First-principles data

formula, symmetry, system, theory, remark, result, measured
PuIn2LiI6, "R3, #146", -, r²SCAN+U, -, magnetic moment 0.50 μB/atom, -
CuSr2O2I, "R-3m, #166", -, r2SCAN meta-GGA, -, "electrons per atom (filled shells, Cu 3d) 9.5; band centre from the valence band top (filled shells, Cu 3d) -1.26 eV; electrons per atom (filled shells, O 2p) 5.3; band centre from the valence band top (filled shells, O 2p) -2.57 eV; electrons per atom (filled shells, I 5p) 5.7; band centre from the valence band top (filled shells, I 5p) -2.48 eV", -
SnSrI4, "C2/m, #12", -, r²SCAN+rVV10, -, mean Bader basin volume (Sr) 20.3 Å³; mean Bader basin volume (Sn) 25.5 Å³; mean Bader basin volume (I) 52.5 Å³, -
CdKRbO2, "I4mm, #107", -, HSE06 hybrid DFT, -, calculated smallest direct gap 2.992 eV; median energy of the optical transitions 7.906 eV, -
ScCuCsF6, "Imma, #74", -, r2SCAN meta-GGA, -, calculated least direct gap 1.25 eV, -
Ni3La2Ge, "P-6m2, #187", +0.5% biaxial strain parallel to (0001), r2SCAN meta-GGA, -, lowest optical phonon at the zone centre (negative if imaginary) 73.41 cm⁻¹, -
Cd4Zn3S6Se, R3m, at 2 GPa, DFT (PBEsol), without LO-TO splitting, highest zone-center phonon 344 cm-1, -
Al4SiC4, P63mc, -, r2SCAN meta-GGA, -, energy above hull 51 meV/atom; cohesive energy 5.69 eV/atom; density 3.03 g/cm³, density 3.03 g/cm³ (hexagonal)